Calculated properties

CuSc5S8 in F-43m / PBEsol / cell volume V 1148 Å³ / number of formula units Z 4
Lu2YbO4 in Fd-3m / r²SCAN / cell volume V 835.0 Å³ / number of formula units Z 8
chalcopyrite GaAgS2 in I-42d / PET-MAD-S 1.6 (machine-learned potential) / cell volume V 344.7 Å³ / number of formula units Z 4
HfLiSe2 in R-3m / r²SCAN / cell volume V (hexagonal axes, Z = 6) 475.9 Å³
Pt2RhMg3 in P4/mmm / r²SCAN / cell volume V (Z = 1) 90.72 Å³ / volume per atom 15.12 Å³
CdHg2SeS2 in Imm2 / r2SCAN+rVV10 / cell volume V (Z = 2) 317.8 Å³
ZrYN2 in P4/mmm / r2SCAN+D3(BJ) / cell volume V 52.21 Å³ / number of formula units Z 1
Ta3Sc2KO2N3 in P3m1 / r²SCAN / cell volume V (11 atoms) 135.4 Å³ / volume per atom 12.31 Å³
Ba2BO3Cl in P-3m1 / HSE06 / cell volume V (Z = 2) 280.7 Å³
Cu6Ir in C2/m / PBEsol / cell volume V 165.6 Å³ / number of atoms in the cell 14 / volume per atom 11.83 Å³
Mg2InPN4 in Pmn21 / PBEsol / cell volume V 190.5 Å³ / number of formula units Z 2 / volume per atom 11.91 Å³
TiMgO3 in C2/c / optB88-vdW / cell volume V 507.7 Å³ / number of atoms in the cell 40 / volume per atom 12.69 Å³
AcGaO in Cmcm / r²SCAN / cell volume V 282.7 Å³ / number of formula units Z 4
LiBeCO3F in R3 / HSE06 / cell volume V (hexagonal axes, Z = 3) 250.7 Å³
AlIn3Sc2N6 in Pmmm / r²SCAN / cell volume V (12 atoms) 139.6 Å³
Ga2O3 in Pnnm / PET-MAD-S 1.6 (machine-learned potential) / cell volume V 144.3 Å³ / number of formula units Z 2